Simulation summary

compound  symmetry  theory  remark  result
AgGaCl$_4$  I$\bar{4}$  DFT (LDA)  doubtful: it relaxed to a cell whose proportions differ from the given one's by over 8%  volume of the conventional unit cell 294.6 Å³; number of atoms in the cell 12
Pd$_3$In$_4$  C2/m  SevenNet-0 (machine-learned potential)  -  volume of the conventional unit cell 295.7 Å³; number of atoms in the cell 14; volume per atom 21.12 Å³
Mg$_2$Y$_3$Al  P$\bar{3}$m1  hybrid DFT (HSE06)  -  volume of the conventional unit cell (Z = 1) 155.2 Å³
Ag3In2  C2/m  MACE-MPA-0 (machine-learned potential)  -  volume of the conventional unit cell (10 atoms) 217.4 Å³
HfV$_3$O$_8$  Pmmm  DFT-PBEsol  -  volume of the conventional unit cell 124.9 Å³; number of atoms in the cell 12; volume per atom 10.41 Å³
Rb3CuTe2  R-3c  r²SCAN+rVV10  -  volume of the conventional unit cell (hexagonal axes) 1597 Å³; number of atoms in the cell 36
MgIn$_2$  Immm  DFT (r2SCAN)  -  volume of the conventional unit cell (Z = 2) 143.9 Å³; volume per atom 23.98 Å³
MoPdNi$_4$  F$\bar{4}$3m  PET-OMat-S (machine-learned potential)  -  volume of the conventional unit cell (Z = 4) 290.4 Å³
Fe$_3$PtNi$_3$  R3m  DFT-PBE  -  volume of the conventional unit cell (hexagonal axes) 257.1 Å³; number of atoms in the cell 21; volume per atom 12.24 Å³
TiIr  P4/mmm  PET-OMAD-S (machine-learned potential)  -  volume of the conventional unit cell (2 atoms) 29.19 Å³
AlMoCo6  P-6m2  DFT-PBE  -  volume of the conventional unit cell 91.60 Å³; number of atoms in the cell 8; volume per atom 11.45 Å³
Mn$_2$WO$_7$  Cc  r²SCAN+U+rVV10  -  volume of the conventional unit cell 396.8 Å³; number of atoms in the cell 40
TiPt$_2$In  Fm$\bar{3}$m  GAM  -  volume of the conventional unit cell 275.3 Å³; number of formula units Z 4; volume per atom 17.21 Å³
Y$_3$SeS$_2$F$_3$  R32  SevenNet-l3i5 (machine-learned potential)  -  volume of the conventional unit cell (hexagonal axes) 471.5 Å³; number of atoms in the cell 27; volume per atom 17.46 Å³
rock-salt SnS  Fm$\bar{3}$m  CHGNet 0.3.0 (machine-learned potential)  -  volume of the conventional unit cell (8 atoms) 200.4 Å³
Ta$_2$NbB$_6$  P6/mmm  SevenNet-0 (machine-learned potential)  -  volume of the conventional unit cell (9 atoms) 83.54 Å³; volume per atom 9.282 Å³
Cu5Cl3Br2  Immm  DFT-PBEsol  -  volume of the conventional unit cell 337.1 Å³; number of formula units Z 2
U$_3$O$_7$F  Amm2  r²SCAN+U  -  volume of the conventional unit cell 344.1 Å³; number of formula units Z 2
RbBF4  I-42m  r²SCAN+rVV10  -  volume of the conventional unit cell (12 atoms) 203.9 Å³
Li$_2$Ca$_4$PNSe$_2$  I4/mmm  SCAN+rVV10  -  volume of the conventional unit cell 432.9 Å³; number of atoms in the cell 20
CaPd$_2$Ag$_4$  I4/mmm  DFT (r2SCAN)  -  volume of the conventional unit cell 258.9 Å³; number of formula units Z 2
VCr5Ge2  P-4m2  DFT (r2SCAN)  -  volume of the conventional unit cell 95.92 Å³; number of atoms in the cell 8
MgHg$_2$ZnTe$_2$S$_2$  Fmm2  PET-OMat-S (machine-learned potential)  -  volume of the conventional unit cell 926.3 Å³; number of atoms in the cell 32; volume per atom 28.95 Å³
SiGe  P6$_3$/mmc  DFT (r2SCAN)  -  volume of the conventional unit cell 71.19 Å³; number of formula units Z 2
Sr$_2$LuFeO$_6$  Fm$\bar{3}$m  vdW-DF2  -  volume of the conventional unit cell 544.2 Å³; number of formula units Z 4; volume per atom 13.60 Å³
YGa$_2$Al$_3$N$_6$  Cm  DFT-PBE  -  volume of the conventional unit cell 292.4 Å³; number of formula units Z 2
LaAlS$_3$  Pnma  DFT (r2SCAN)  -  volume of the conventional unit cell (20 atoms) 401.2 Å³
L10 AuCu  -  EAM (force field)  -  volume of the conventional unit cell 28.85 Å³; number of formula units Z 1; volume per atom 14.43 Å³
α-quartz-type FePO$_4$  -  DFT (r2SCAN)  not the ground state  volume of the conventional unit cell 248.2 Å³; number of atoms in the cell 18; volume per atom 13.79 Å³
Ta3NbIr8  P1  PET-OMat-S (machine-learned potential)  -  volume of the conventional unit cell 187.3 Å³; number of formula units Z 1; volume per atom 15.60 Å³
BaSrRh2Co2Sn4  Imma  r²SCAN+rVV10  -  volume of the conventional unit cell 856.7 Å³; number of atoms in the cell 40
Ru$_2$IrCo$_4$  R3m  DFT (r2SCAN)  doubtful  volume of the conventional unit cell (hexagonal axes, 21 atoms) 261.6 Å³